Calculated properties

Within HSE12, rhombohedral InBiTe$_{2}$ in R-3m, rhombohedral is found to have a unit cell volume (hexagonal axes) of 404.7 Å³ and a number of atoms in the cell of 12. Within r2SCAN+rVV10, rhombohedral CdAlSbS in R3m, rhombohedral is found to have a unit cell volume (hexagonal axes) of 324.0 Å³ and a number of formula units Z of 3. C6H6N2O2 in Pna21 was studied in PET-OMat-S+D3(BJ) (machine-learned potential), where its unit cell volume equals 576.2 Å³, its number of formula units Z equals 4 and its volume per atom equals 9.003 Å³. Within DFT-r2SCAN, triclinic MnCoB$_{2}$ in P-1, triclinic is found to have a unit cell volume of 128.3 Å³ and a number of atoms in the cell of 16. orthorhombic CdSnAsP in I2$_{1}$2$_{1}$2$_{1}$, orthorhombic was studied in DFT-r2SCAN, where its unit cell volume equals 430.1 Å³ and its number of atoms in the cell equals 16. orthorhombic Sr$_{2}$PdO$_{3}$ in Immm, orthorhombic was studied in DFT-r2SCAN, where its unit cell volume (Z = 2) equals 180.8 Å³. PtRh3 in Pm-3m was studied in DFT-r2SCAN, where its unit cell volume equals 56.38 Å³ and its number of atoms in the cell equals 4. Pt4Cu3Al3 in P3m1 was studied in DFT-PBEsol, where its unit cell volume (Z = 1) equals 152.6 Å³ and its volume per atom equals 15.26 Å³. Within DFT-r2SCAN, monoclinic Ca$_{3}$PtZn$_{3}$ in C2/m, monoclinic is found to have a unit cell volume of 658.6 Å³ and a number of atoms in the cell of 28. Within DFT-r2SCAN, Rh4ZnIn3 in P4/mmm is found to have a unit cell volume (8 atoms) of 125.1 Å³. triclinic Cu$_{3}$(AsO$_{4}$)$_{2}$ in P-1, triclinic was studied in DFT-r2SCAN, where its unit cell volume (13 atoms) equals 154.3 Å³. Within r2SCAN+rVV10, monoclinic Bi$_{2}$ZrSnS$_{6}$ in P2$_{1}$/m, monoclinic is found to have a unit cell volume (20 atoms) of 468.0 Å³.